Crystal, Symmetry, Theory, Remark, Result
GeSiC2, R3m, PET-MAD-S 1.6 (machine-learned potential), -, unit cell volume (hexagonal axes) 137.6 Å³; number of formula units Z 3
ThPt3, Pm-3m, r2SCAN+SOC, -, unit-cell volume (Z = 1) 74.68 Å³; volume per atom 18.67 Å³
Cs2MoCl6, I4/mmm, r2SCAN+rVV10, -, volume of the conventional unit cell (Z = 2) 528.1 Å³; volume per atom 29.34 Å³
rock-salt YSb, Fm-3m, revPBE+D3, -, volume of the unit cell 226.8 Å³; number of formula units Z 4
Rb2HfSe3, Cmcm, r2SCAN+rVV10, -, unit cell volume 805.0 Å³; number of atoms in the cell 24; volume per atom 33.54 Å³
RbScCr2O8, P-3m1, DFT-r2SCAN, -, conventional cell volume (Z = 1) 205.1 Å³
MnSiAl2, I4/mmm, DFT-HSE06, doubtful, volume of the conventional unit cell (8 atoms) 119.5 Å³
SrMg5N2Sb2, I4/mmm, PET-OMat-S+D3(BJ) (machine-learned potential), -, unit cell volume 359.6 Å³; number of formula units Z 2